At the MACE-MPA-0 (machine-learned potential) level, the (11-20) surface of Ga4NP2Sb (P3m1) (9.5 Å film) shows a surface energy of 0.1 J/m2.

According to r²SCAN, the (1 1 1̄) face of Zr₁₀C₉ (C2/c) has a surface energy of 2.2 J/m2.

According to r²SCAN, the (2 1 0) face of CaNi₄Ga₂ (P4₂/mnm) (no spin) has a surface energy of 1.4 J/m2.

At the r²SCAN level, the (0 1 1) face of K₂SnO₃ (Pnma) shows a surface energy of 0.4 J/m2.

According to r²SCAN+rVV10, the (0001) face of Bi₃Cu₂Sb₃O₁₄ (R3̄m) has a surface energy of 1.2 J/m2.

At the r²SCAN level, the (101̄4) face of NaInO₂ (R3̄m) shows a surface energy of 0.8 J/m2.

At the r²SCAN level, the (1 1 0) face of Ga₄GeSb₂Se (I4̄) shows a surface energy of 0.6 J/m2.

At the r²SCAN level, the (210) surface of B20 CoSi (P213) (no spin) shows a surface energy of 2.3 J/m2.

According to r²SCAN, the (111) surface of K6Mg3As4S12 (P-43m) has a surface energy of 0.2 J/m2.

According to r²SCAN+rVV10, the (1 0 2) face of Nd(HCO₂)(SO₄)·H₂O (P4₁) has a surface energy of 0.7 J/m2.

At the r²SCAN level, the (1 3 0) face of LiMg₂Ag₂ (Cmcm) shows a surface energy of 0.9 J/m2.

At the r²SCAN level, the (0001) face of HfZr₃Re₆Zn₂ (P3m1) shows a surface energy of 1.6 J/m2.

According to r²SCAN, the (1 2 0) face of Tl₂In₄Ga₄Te₁₉ (P4̄) has a surface energy of 0.2 J/m2.

According to r²SCAN, the (123) surface of Y3Au4Ga7 (Immm) has a surface energy of 0.9 J/m2.

According to r²SCAN+rVV10, the (1 1 0) face of BiHf₃Si₃BO₁₆ (P4̄m2) has a surface energy of 1.3 J/m2.

According to r²SCAN, the (011) surface of SrGa2O4 (Pnma) has a surface energy of 1.1 J/m2.

According to MACE-MPA-0 (machine-learned potential), the (101̄0) face of Zr₃Co₂PdAl₃ (P6̄2m) (6.0 Å film) has a surface energy of 2.0 J/m2.

According to r²SCAN, the (1 1 0) face of MnSb₂O₄ (P4₂/mbc) has a surface energy of 0.3 J/m2.

According to r²SCAN, the (011̄1) face of Li₂Ca₂Cu₃Zn₁₂ (R3̄m) has a surface energy of 1.1 J/m2.

At the r²SCAN level, the (1 0 0) face of V₁₂O₂₉ (C2/m) (terminated by a half-occupied layer of O, with O and O beneath) shows a surface energy of 0.3 J/m2.

According to r²SCAN+rVV10, the (0 0 1) face of UH₁₂C₈O₆ (P1̄) (terminated by a half-occupied layer of U, with O beneath) has a surface energy of 0.9 J/m2.

According to PBEsol, the (1 0 1̄) face of VCrCo₂Si₂ (P2₁/m) has a surface energy of 2.9 J/m2.

At the r²SCAN level, the (112̄0) face of YPtP (P6̄m2) (12.2 Å film) shows a surface energy of 1.5 J/m2.

According to r²SCAN, the (101̄1) face of Fe₄CoNi₂ (R3̄m) has a surface energy of 2.6 J/m2.